Computed values

CaGeTe2 (Pm, no. 6); derived from r2SCAN and from the RPA on formation and cohesion (on r2SCAN's orbitals); discrepancy in energy of formation between the random-phase approximation and the exchange-correlation functional 0.049 eV per atom